{"compound": "BaTiO3(210) [P4mm]/AgAlTe2(110) [I-42d] junction", "method": "r2SCAN+rVV10", "work of separation W_sep [J/m²]": 1.03, "shortest film–substrate distance [Å]": 1.74}
{"compound": "SrMgCu2", "space_group": "Pmmn, orthorhombic", "method": "r2SCAN", "size of the Mg NMR quadrupolar coupling C_Q [MHz]": 10.1, "maximum magnesium nuclear quadrupole resonance (NQR) frequency [MHz]": 2.97, "V_zz(Cu) [×10²¹ V/m²]": 3.84, "asymmetry parameter η of the Cu EFG tensor": 0.16, "size of the Cu NMR quadrupolar coupling C_Q [MHz]": 20.4, "maximum copper nuclear quadrupole resonance (NQR) frequency [MHz]": 10.2}